First-principles data

Within DFT (r2SCAN), Sn4Pb5Te10 (space group R-3m) is found to have a unit cell volume (hexagonal axes, 57 atoms) of 1945 Å³.
Within PET-OMat-S (machine-learned potential), AgTlSe (space group P4/nmm) is found to have a unit cell volume of 159.7 Å³, a number of formula units Z of 2 and a volume per atom of 26.61 Å³.
Zn4Li5Ta (space group P4/mmm) was studied in DFT-PBEsol, where its unit cell volume (Z = 1) equals 148.8 Å³.
BeCdSe2 (space group I-42d) was studied in hybrid DFT (HSE06), where its unit cell volume equals 354.6 Å³, its number of atoms in the cell equals 16 and its volume per atom equals 22.16 Å³.
AuK3Se2 (space group R-3c) was studied in r²SCAN+rVV10, where its unit cell volume (hexagonal axes, 36 atoms) equals 1222 Å³.
Zn2SnGeBi4 (space group I-4) was studied in DFT (r2SCAN), where its unit cell volume equals 530.4 Å³ and its number of atoms in the cell equals 16.
Within hybrid DFT (HSE06), IrPt2Fe (space group Pmmm) (remark: not the ground state; doubtful) is found to have a unit cell volume of 58.15 Å³ and a number of atoms in the cell of 4.
Within r²SCAN+D3(BJ), CuRb5Sb2 (space group R-3m) is found to have a unit cell volume (hexagonal axes) of 930.7 Å³ and a number of formula units Z of 3.
Within SevenNet-0 (machine-learned potential), ordered TaAs0.5P0.5 (space group P-6m2) is found to have a unit cell volume of 66.93 Å³ and a number of atoms in the cell of 4.
Within rev-vdW-DF2, AlBN2 (space group Aem2) is found to have a unit cell volume of 162.0 Å³ and a number of atoms in the cell of 16.
Within DFT (r2SCAN), Ta3ZrB4 (space group Pmm2) is found to have a unit cell volume of 94.08 Å³, a number of atoms in the cell of 8 and a volume per atom of 11.76 Å³.
CuRuMgSi (space group F-43m) was studied in SevenNet-0 (machine-learned potential), where its unit cell volume equals 210.7 Å³, its number of formula units Z equals 4 and its volume per atom equals 13.17 Å³.